Compound & Space group & Method & Result \\
\hline
NiRhAs₄ & P2₁/c, no. 14 & DFT (r2SCAN) & unscreened Drude plasma frequency ħω_p 3.29 eV; lowest of the three principal unscreened plasma energies 2.91 eV; lowest plasmon excitation energy 20.60 eV; opaque-surface solar absorptance α_sol 44 %; visible light transmission (VLT) through a 10 nm film 15 %; hyperbolic spectral bandwidth Δ(ħω) 0.00 eV \\
Ba2AlSb2 & Ibam & r2SCAN+rVV10 & unscreened Drude plasma frequency ħω_p 2.29 eV; lowest of the three principal unscreened plasma energies 2.01 eV; lowest plasmon excitation energy 9.85 eV; opaque-surface solar absorptance α_sol 67 %; visible light transmission (VLT) through a 10 nm film 48 %; hyperbolic spectral bandwidth Δ(ħω) 0.00 eV \\
Rh₇Pt₂ & P-31m, no. 162 & DFT (r2SCAN) & unscreened Drude plasma frequency ħω_p 8.27 eV; lowest of the three principal unscreened plasma energies 7.92 eV; lowest plasmon excitation energy 8.62 eV; localised surface plasmon Q factor (−ε_1/ε_2) for 633 nm light 1.1; opaque-surface solar absorptance α_sol 16 %; visible light transmission (VLT) through a 10 nm film 11 % \\
BaAlSn & P-6m2, no. 187 & DFT (r2SCAN) & unscreened Drude plasma frequency ħω_p 3.35 eV; lowest of the three principal unscreened plasma energies 2.33 eV; lowest plasmon excitation energy 10.78 eV; interband absorption onset energy 0.46 eV; opaque-surface solar absorptance α_sol 58 %; visible light transmission (VLT) through a 10 nm film 29 % \\
SrLa2Ni4Ga2 & C2/m & DFT (r2SCAN) & unscreened Drude plasma frequency ħω_p 3.12 eV; lowest of the three principal unscreened plasma energies 2.40 eV; lowest plasmon excitation energy 12.22 eV; localised surface plasmon Q factor (−ε_1/ε_2) for 633 nm light 0.06; opaque-surface solar absorptance α_sol 42 %; visible light transmission (VLT) through a 10 nm film 26 % \\
Hf₆NbIr₅ & Cmmm, no. 65 & DFT (r2SCAN) & unscreened Drude plasma frequency ħω_p 4.42 eV; lowest of the three principal unscreened plasma energies 4.07 eV; lowest plasmon excitation energy 15.75 eV; opaque-surface solar absorptance α_sol 41 %; visible light transmission (VLT) through a 10 nm film 21 %; hyperbolic spectral bandwidth Δ(ħω) 0.00 eV \\
YSc₅P₆ & C2/m, no. 12 & DFT (r2SCAN) & unscreened Drude plasma frequency ħω_p 2.53 eV; lowest plasmon excitation energy 0.62 eV; spectral width of the transmission window above the plasmon 0.26 eV; opaque-surface solar absorptance α_sol 59 %; visible light transmission (VLT) through a 10 nm film 34 %; hyperbolic spectral bandwidth Δ(ħω) 0.00 eV \\
Y₄Cu₂AuZn & R-3m, no. 166 & DFT (r2SCAN) & unscreened Drude plasma frequency ħω_p 4.31 eV; lowest of the three principal unscreened plasma energies 4.15 eV; lowest plasmon excitation energy 12.13 eV; localised surface plasmon Q factor (−ε_1/ε_2) for 633 nm light 0.24; opaque-surface solar absorptance α_sol 42 %; visible light transmission (VLT) through a 10 nm film 45 % \\